Simulation summary

compound, symmetry, method, remark, net magnetic moment [μB per formula unit]
cesium hexafluorobismuthate (CsBiF6), Cmcm, DFT (PBE), -, 0.00
Pt2TiLa, Fm-3m, DFT (PBEsol), not the ground state, 1.08
PtPd5V2, I4/mmm, HSE03, not the ground state, 3.25
Ga2Co3Ge, Cmmm, rev-vdW-DF2, -, 1.46
GaGeSe, R-3m, r²SCAN+D4, -, 0.00
Sr2MnNbO6, I4/m, DFT (r2SCAN), other calculations of this phase find no net moment, 4.0
Pt3Y7, P6_3mc, DFT (r2SCAN), -, 2.51
NbCoRu2, Amm2, DFT (r2SCAN), -, 0.00
CoAs2O6, P-31m, PBEsol+SOC, not the ground state, 3.00
Sn3Co6NbZr2, Immm, DFT (PBEsol), another spin order may be lower, 6.22
NiCeC2, Amm2, DFT (r2SCAN), -, 0.00
Sc7Sn3, Immm, DFT (r2SCAN), -, 6.04
AlZn2Mn3, P4/mmm, DFT (PBE), another spin order may be lower, 8.33
Sc4C2P, Cmcm, DFT (r2SCAN), -, 0.00
Zn2Os2B, Cmcm, DFT (r2SCAN), the magnetic order is undecided, 0.00
In3AgBa6, Amm2, r²SCAN+rVV10, the magnetic order is undecided, 0.48
NiCo, P4/mmm, DFT (LDA), -, 2.16
Pd6NbCa, P4/mmm, DFT (r2SCAN), -, 0.00
MnPd5, Cmmm, DFT (r2SCAN), -, 5.63
CdZnCl4, Pc, r²SCAN+rVV10, -, 0.00
Mg9Ge2S8, R3m, DFT (r2SCAN), -, 0.00
ReAlSi, C2, r²SCAN+rVV10, -, 0.00
MgBaAsH, P3m1, DFT (r2SCAN), -, 0.00
KLaAg2Te4, I4mm, r²SCAN+rVV10, -, 0.00
Sn3MgLi2, P-3m1, DFT (r2SCAN), -, 0.00